Computed values

Calculations on holes in K2Sn2S5 [C2/c] with r2SCAN with spin–orbit coupling yield a Seebeck coefficient at 900 K (doping 1e+18 per cm³) of 738 μV/K, a Seebeck coefficient at 900 K (doping 1e+19 per cm³) of 540 μV/K, a Seebeck coefficient at 900 K (doping 1e+20 per cm³) of 343 μV/K and a Seebeck coefficient at 900 K (doping 1e+21 per cm³) of 156 μV/K.
With r2SCAN with spin–orbit coupling, we obtain for p-type carriers in monoclinic AsBaS₃ [P2₁/c] a Seebeck coefficient at 900 K (doping 1e+18 per cm³) of 775 μV/K, a Seebeck coefficient at 900 K (doping 1e+19 per cm³) of 577 μV/K, a Seebeck coefficient at 900 K (doping 1e+20 per cm³) of 378 μV/K and a Seebeck coefficient at 900 K (doping 1e+21 per cm³) of 177 μV/K.